Calculated properties

Ba5P2OSe in Cmc21
functional: r²SCAN+rVV10
C44: 11.3 GPa
C55: 23.6 GPa
C66: 17.0 GPa